[r2SCAN with HSE06 band edges] antifluorite sodium monosulfide (space group Fm-3m), O_S, Δμ at the growth limit of lowest defect ΔHf: defect formation energy at mid-gap = 0.62 eV
[r2SCAN] SrNi4Ga6 (space group P-6m2): enthalpy of formation = -0.39 eV per atom
[r2SCAN] Mg3Ga2P4 (space group Pbam): volume = 20.4 Å^3/atom
[r2SCAN] LaY2Ni4In2 (space group C2/m): mean Bader charge on lanthanum atoms = 1.38 e, mean Bader charge on yttrium atoms = 1.55 e, mean Bader charge on nickel atoms = -0.89 e, mean Bader charge on indium atoms = -0.46 e
[PBEsol] Y2C3N6 (space group C2/m): average electron effective mass = 0.78 m_0
[OFR2] LaNiSi (space group I41md): volume = 19.9 Å^3/atom
[r2SCAN+rVV10 with HSE06 band edges] TiN(001) on Si3N4(0001) (α-silicon nitride structure): electron injection barrier = 3.55 eV
[GAM] Ta3Mo5 (space group Cmmm): enthalpy of formation = -0.15 eV per atom
[r2SCAN+rVV10] HgVSeS (space group R3m): volume = 20.8 Å^3/atom
[r2SCAN+rVV10] C20H28N2O4 (space group P-1): E above hull = 140 meV per atom, E_coh = 4.69 eV per atom, theoretical density = 1.34 g/cm³
[r2SCAN+rVV10] Ba2Pt4AgBi3 (space group P-4m2): unscreened intraband plasma energy = 3.91 eV, minimum unscreened plasma energy over polarizations = 3.04 eV, lowest bulk plasmon energy = 11.22 eV, αs (opaque sample) = 48 %, visible transmittance T_vis at a film thickness of 10 nm = 28 %, hyperbolic spectral bandwidth Δ(ħω) = 0.00 eV
[r2SCAN+rVV10] HgCdSeS (space group R3m), self-trapped hole (remark: no self-trapped carrier was found): polaron self-trapping energy = 0.00 eV
[r2SCAN with HSE06 band edges] BaCu2GeS4 (space group P3121), S vacancy, site 6c at 0.05 0.53 0.05, in the growth that favours it most: defect formation energy at mid-gap = 1.23 eV
[LDA] Sc2Ni9Ga (space group P4/mmm), -1.2% biaxial strain in the (001) plane (remark: doubtful): volume = 11.3 Å^3/atom
[r2SCAN] ZrGa2 (space group Cmmm): bulk modulus B = 109 GPa
[PET-OMAD-S (machine-learned potential)] Rb2ZnSnTe4 (space group I-42m): lowest zone-center optical phonon frequency (negative if imaginary) = 35.48 cm^-1
[r2SCAN] Nb12CuAl3 (space group Pmmm): mean Bader charge on niobium atoms = 0.14 e, mean Bader charge on copper atoms = -0.99 e, mean Bader charge on aluminum atoms = -0.23 e
[vdW-DF2] ThSi2-type barium digermanide: enthalpy of formation = -0.53 eV per atom
[r2SCAN] YMg2CBi (space group P4/mmm): R(450 nm) = 48 %, R(550 nm) = 49 %, R(633 nm) = 47 %, R(650 nm) = 46 %
[r2SCAN] TcCoAl (space group I4mm), (102) surface: surface energy = 2.48 J/m^2
[r2SCAN+rVV10] FrCeSe2 (space group R-3m): ab-plane effective electron mass = 3.3 m_0, effective mass of electrons along the crystallographic c axis = 3.8 m_0
[r2SCAN+rVV10] Tl2Ba2USe6 (space group C2/m): E above hull = 81 meV per atom, E_coh = 4.23 eV per atom, theoretical density = 6.09 g/cm³, heat of formation with spin-orbit effects included = -1.374 eV per atom
[r2SCAN] Ti3Co2Ag (space group P4/mmm): on-site magnetic moment m_Co = 1.33 μ_B, on-site magnetic moment m_Ag = 0.04 μ_B
[PBEsol] Y2AuMg (space group Fm-3m), in the Y2AuZn lattice: bulk modulus B = 90 GPa
[r2SCAN+rVV10] Ba2Au2Bi (space group Immm): total DOS at the Fermi energy calculated with SOC = 0.38 per eV per atom
[r2SCAN] PrNiGe2 (space group Cmcm): 5d-projected electron count per Pr site in the occupied bands = 2.3, centroid of the occupied Pr 5d PDOS (EF = 0) = -2.66 eV, 3d-projected electron count per Ni site in the occupied bands = 8.9, centroid of the occupied Ni 3d PDOS (EF = 0) = -2.23 eV, 4s-projected electron count per Ge site in the occupied bands = 1.4, centroid of the occupied Ge 4s PDOS (EF = 0) = -8.96 eV
[r2SCAN+rVV10] PrPoCl (space group P4/nmm): ab-plane effective electron mass = 0.31 m_0, effective mass of electrons along the crystallographic c axis = 0.95 m_0
[r2SCAN+rVV10] Ru(10-10) [P63/mmc] on an ErNiSb(110) [F-43m] substrate: shortest distance across the interface = 2.27 Å, interface dipole = 1.13 eV
[HSE06] MoPdS4 (space group P21/c), in the MoPdSe4 lattice: DOS within ~0.4 eV of EF = 0.414 states/eV per atom
[r2SCAN + SOC] SrCuScS3 (space group Cmcm), mobile holes (h⁺) (remark: The undoped crystal's own electrons and holes change the coefficient by 10 μV/K or more up to 10¹⁸ per cm³ at 900 K, and the second set's often at heavier doping and lower temperature too. Those values hang on the gap, and on giving electrons and holes the same relaxation time. r2SCAN usually makes a gap too narrow): 900 K Seebeck coefficient when doped to 1e+18 carriers per cubic centimeter = 674 μV K⁻¹, 900 K Seebeck coefficient when doped to 1e+19 carriers per cubic centimeter = 500 μV K⁻¹, 900 K Seebeck coefficient when doped to 1e+20 carriers per cubic centimeter = 307 μV K⁻¹, 900 K Seebeck coefficient when doped to 1e+21 carriers per cubic centimeter = 139 μV K⁻¹
[HSE06] CaBiAlO4 (space group Cmcm): computed direct band gap = 3.49 eV, bandgap calculated with spin–orbit coupling (SOC) = 2.38 eV, computed minimum direct band gap with spin-orbit coupling = 2.83 eV
[r2SCAN with HSE06 band edges] NaBaP3O9 (space group P212121), N on O's site, site 4a at 0.08 0.4 0.78: ZPL energy for electron capture by the 0 charge state = 4.95 eV, Franck-Condon shift dFC for capture of an electron by a center of charge 0 = 1.55 eV, mean phonon energy Eph for capture of an electron by the 0 charge state = 86 meV, luminescence band maximum for radiative capture of an electron by the defect with charge 0 = 3.40 eV, emission linewidth at 300 K for electron capture by the 0 charge state = 0.89 eV